DFT results

Crystal, Symmetry, Case, Functional, Result
beta-PdCu, -, -, DFT (PBEsol), single-crystal elastic constant C44 106.4 GPa; ħω_p (directional average) 5.972 eV; orientation-averaged ρλ product 8.552 10⁻¹⁶ Ω m²; νH 0.368
RbO2, I4/mmm, on the lattice of BaO2, DFT (PBEsol), single-crystal elastic constant C44 -8.04 GPa